First-principles data

Crystal; Theory; Remark; Cahill-Pohl minimum thermal conductivity at 300 K [W/(m K)]; Cahill-Pohl minimum thermal conductivity at high temperature [W/(m K)]; Longitudinal speed of sound [km/s]; Transverse speed of sound [km/s]
a-Ta0.78Hf0.17Si0.05O2.39; r2SCAN+rVV10; a learned potential made the glass; 0.81; 0.88; 4.22; 2.31
amorphous C41Si30H20N9 at 2.098 g/cm³; r2SCAN+rVV10; a learned potential made the glass; 1.5; 2.0; 8.34; 5.04
a-Hf0.94Y0.06O1.97; r2SCAN+rVV10; a learned potential made the glass; 0.89; 0.98; 4.66; 2.41
a-In0.06Ge0.23As0.2S0.51; r2SCAN+rVV10; "a learned potential made the glass; its conductivities tend to be high"; 0.39; 0.40; 3.00; 1.65